Computed values

Compound; Symmetry; Case; Theory; Remark; Result; observed
LiFeO2; Fd-3m; -; r2SCAN+U; -; D_calc 4.31 g cm⁻³; LiFeO2 (cubic, Fm-3m): density = 4.368 g/cm³ (single crystal)
BaCaSn; P4/nmm; -; r2SCAN; -; average volume per atom 39.0 Å3/atom; -
Hg3IBr5; P31m; -; r2SCAN+rVV10; -; "D_calc 6.82 g cm⁻³; E_coh per atom 1.72 eV atom⁻¹"; -
CaPoO3; P63; -; r2SCAN; -; calculated electronic band gap 4.50 eV; -
TiMnP; P-62m; no spin; r2SCAN; -; "modulus of rigidity (G) 130 GPa; Young's modulus 326 GPa"; -
ZnAl7; Fm-3m; -; PBEsol, at 300 K with vibrations; -; PBEsol volume at 300 K including vibrational effects 16.31 Å3/atom; -
Ca(O2)2; I4/mcm; -; r2SCAN; -; "maximum local magnetic moment 0.27 μB; Js 0.00 T; energy advantage of parallel spin alignment over the best alternative arrangement -13 meV per magnetic atom"; -
RbCoO2; P4/nmm; -; r2SCAN+rVV10; -; formation energy per atom -1.45 eV atom⁻¹; -
KTm2PS2; P-3m1; -; HSE06; 4f levels left out; calculated smallest direct gap 2.51 eV; -
Tl2AgFeF6; P4/m; -; r2SCAN with spin-orbit coupling, self-consistent; -; "K (self-consistent r2SCAN+SOC) -0.11 MJ/m³; magnetocrystalline anisotropy energy per magnetic site in r2SCAN with self-consistent spin-orbit coupling -0.118 meV"; -
Li2Mg2Pt; R-3m; -; r2SCAN+rVV10, from the optical spectrum; -; Drude plasma frequency 5.72 eV; -
Hg2B5O9Cl·H2O; P1; gap: HSE06, wavelength: 532, thickness: 500; PBEsol; -; calculated Kane energy EP of the lowest direct interband transition 0.06 eV; -